RbYPuCl6 [P-31c]; r2SCAN+rVV10; site-projected magnetic moment of Y: 0.05 μB; site-projected magnetic moment of Pu: 5.38 μB
Cl6CsPu2 [No. 12]; r2SCAN+rVV10; site-projected magnetic moment of Pu: 5.09 μB
Sc8Y [No. 139]; DFT (r2SCAN); site-projected magnetic moment of Y: 0.45 μB
brackebuschite (HMnO9Pb2V2); r2SCAN+U; site-projected magnetic moment of Mn: 3.33 μB
Ni2PtRh3 [No. 12]; DFT (r2SCAN); site-projected magnetic moment of Pt: 0.36 μB
Tl3Mn3VS8 [R-3m]; DFT (r2SCAN); site-projected magnetic moment of Mn: 3.68 μB; site-projected magnetic moment of V: 1.69 μB
Fr2NiI5 [I4mm]; r2SCAN+U+rVV10; site-projected magnetic moment of Ni: 1.29 μB
AgO5PPu [No. 15]; r2SCAN+U; site-projected magnetic moment of Pu: 3.51 μB
NaPbMgCl6 [P-31c]; r2SCAN+rVV10; site-projected magnetic moment of Pb: 0.19 μB; site-projected magnetic moment of Cl: 0.11 μB
La4Sn2Bi [I-42d]; DFT (r2SCAN); site-projected magnetic moment of La: 0.09 μB